Simulation summary

Calculations on Al2RuSc (space group P21/m) with r²SCAN yield an occupation n_3d per Sc atom of 1.8, a barycentre of the filled part of the Sc 3d band referenced to the Fermi energy of -2.06 eV, an occupation n_4d per Ru atom of 7.6, a barycentre of the filled part of the Ru 4d band referenced to the Fermi energy of -2.39 eV, an occupation n_3p per Al atom of 2.2 and a barycentre of the filled part of the Al 3p band referenced to the Fermi energy of -3.10 eV.
Calculations on YGeF7 (space group P21/c) (at 600 K) with r²SCAN yield a median mean free path (MFP) of heat-conducting phonons of 13 nm, a median speed of heat-carrying phonons of 3.0 km/s and a median lifetime of heat-carrying phonons of 3.9 ps.
With r²SCAN+rVV10, we obtain for Ba5SbP2 (space group I4/mcm) an elastic modulus c11 of 59.9 GPa, an elastic modulus c12 of 20.0 GPa, an elastic modulus c13 of 16.0 GPa, an elastic modulus c33 of 47.6 GPa, an elastic modulus c44 of 17.7 GPa and an elastic modulus c66 of 24.1 GPa.
Calculations on AlGaNa2O4 (space group I-4) with HSE06+BSE yield a real part of the complex refractive index at 589 nm with excitonic effects of 1.789.
Calculations on Zn4PtPd3 (space group Pmmm) with r²SCAN yield a CIE 1976 lightness of 79, a colour parameter a* of 3, a yellowness (b*) of 7 and a CIELAB chroma C* of 8.
With r²SCAN+rVV10, we obtain for a film of CaZrO3 (100) on Ge (110), lattice match 3 an ideal work of separation of 1.39 J/m2, a minimum interfacial distance of 1.91 Å and an interface dipole barrier of -1.44 eV.
With r²SCAN+rVV10, we obtain for Fm-3m NbN(100) on Pnma LaAsTe(001) a minimum interfacial distance of 2.62 Å and an interface dipole barrier of -0.770 eV.
Calculations on Hg3Mn2Hf (space group P4/mmm) with PBEsol+DMFT yield a maximum dynamically screened moment of a d shell in the paramagnetic state of 3.583 μ_B and a max. instantaneous d moment of 3.689 μ_B.